Simulation summary

* rhombohedral Na3Tl3CoF8 (space group R-3m): r2SCAN+U volume per atom 16.6 Å³/atom
* tetragonal Ca2HfTiO6 (space group I4/m), uniaxially strained by +2.4% along [100]: DFT-PBEsol volume per atom 12.0 Å³/atom
* orthorhombic Ca2Rh2Zn (space group Immm): PET-OMAD-S (machine-learned potential) GH 28.33 GPa, E_VRH 76.18 GPa, Poisson's ratio νH in the Hill approximation 0.344, longitudinal sound speed in the polycrystalline material 4.486 km/s, transverse elastic wave velocity in the polycrystal 2.185 km/s, Debye temperature from elastic constants 270.8 K
* Ba2Cu2O3, thin (100)-oriented layer, thickness: approx. 13 Å, indexing: ordered cell, substitution: Ca for outermost Ba: DFT (r2SCAN) E_vac − E_VBM 4.13 eV
* monoclinic V6C5 (space group C2/m): DFT (r2SCAN) avg. Bader charge (V) 1.43 e, avg. Bader charge (C) -1.72 e
* orthorhombic Pt4AuCuSn2 (space group Amm2): r2SCAN+rVV10 formation energy -0.26 eV/atom
* orthorhombic Cu2MgSiS2Te2 (space group Fmm2): DFT (r2SCAN) hole effective mass mh* harmonically averaged over directions 0.481 m_0, maximum zone-centre phonon frequency ω_max of the modelled cell 433.7 cm^-1
* triclinic C10H11ClN3O4P (space group P-1): hybrid DFT (HSE06) calculated minimum direct energy gap 3.71 eV, calculated band gap including spin-orbit coupling 3.54 eV
* 6H-perovskite Ba3ZnSb2O9: DFT (r2SCAN) DOS effective mass md* of the conduction band 0.33 m_0, NC (300 K) 4.8e+18 cm^-3, energy separation to the next conduction band 0.72 eV, mh* 2.4 m_0, hole DOS mass mdh 3.3 m_0, NV (300 K) 1.5e+20 cm^-3
* orthorhombic Bi2Ti2O7 (bismuth pyrotitanate) (space group Ima2): r2SCAN+rVV10 volume per atom 12.8 Å³/atom
* orthorhombic CuPdGaO4 (space group Imma): r2SCAN+U formation energy -1.19 eV/atom
* rhombohedral Pd2CuAg (space group R3m): DFT (r2SCAN) CIELAB lightness 82, CIELAB a* 0.00, CIELAB b* (+ yellow, − blue) 3, CIELAB chroma C* 3
* orthorhombic HfV2TaC4 (space group Pmm2), lattice parameters set to TiV2TaC4 values: DFT (r2SCAN) average nearest-neighbor distance 2.092 angstrom, mean bond length between the Hf site and its 6 nearest neighbours 2.185 angstrom
* rhombohedral CoSnF6 (space group R-3), (01-12)-oriented surface, outermost layer a half-occupied layer of F, subsurface 2 F and CoSn, from the bulk band edges: r2SCAN+U CBM depth below vacuum 5.33 eV
* 312 MAX phase Ti3GeC2: DFT-PBEsol C33 348 GPa, C44 144 GPa, C66 140 GPa
* orthorhombic LiInF4 (space group Cmmm): PET-MAD-S 1.6 (machine-learned potential) bulk elastic modulus 67 GPa
* monoclinic AgGaTeSe (space group Cc): HSE06 + spin-orbit coupling undoped conductivity σ divided by scattering time τ at 600 K 2.2e-05 ×10¹⁸ per Ω m s, undoped conductivity σ divided by scattering time τ at 900 K 0.0022 ×10¹⁸ per Ω m s
* monoclinic RbPdPuTe3 (space group P21/m): r2SCAN+rVV10 DOS at the Fermi level (SOC included) 0.41 per eV per atom
* tetragonal HfAuAl2 (space group P4/mmm): DFT (r2SCAN) magnitude of e²qQ/h at the Al site 10.2 MHz, highest zero-field quadrupole resonance frequency of the Al nuclei 3.02 MHz
* La2Ni4AgSn3 (space group P-4m2): DFT (r2SCAN) spectral width of the indefinite-permittivity range 0.00 eV, mean interband ε″ (800–2500 nm) 26
* hexagonal CaAgBi (space group P-62m): r2SCAN+rVV10 interband part of Im ε(ω) at a photon energy of 3 eV 20, interband part of Im ε(ω) at a photon energy of 5 eV 5.2
* orthorhombic ScPdAl3 (space group Pnma): DFT (r2SCAN) elastic stiffness constant C44 64.6 GPa, elastic stiffness constant C55 31.0 GPa, elastic stiffness constant C66 55.6 GPa
* cubic TiAuAl (space group F-43m): DFT (r2SCAN) (remark: without LO-TO splitting) top zone-centre optical mode 277 cm^-1
* GaGe5 (space group P-6m2): DFT-PBEsol volume per atom 18.2 Å³/atom